Computed values

We ran WC on MgGeSe₂ (space group P4/mmm, no. 123) (remark: doubtful: it includes the strain energy of another functional's geometry) and found that its formation energy is -0.8 eV/atom.
When Ca₂ZnNBi (space group P4/mmm, no. 123) is calculated with PET-OMAD-S (machine-learned potential), the volume is 20 Å³/atom.
We ran DFT (r2SCAN) on SnLaGe (space group Cmcm, no. 63) and found that its formation energy is -0.7 eV/atom.
We ran r2SCAN + spin-orbit coupling on holes in K3ScV2O8 (space group P-3m1) and found that its Seebeck coefficient at 300 K (doping 1e+18 per cm³) is 756 μV/K, its Seebeck coefficient at 300 K (doping 1e+19 per cm³) is 558 μV/K, its Seebeck coefficient at 300 K (doping 1e+20 per cm³) is 361 μV/K and its Seebeck coefficient at 300 K (doping 1e+21 per cm³) is 170 μV/K.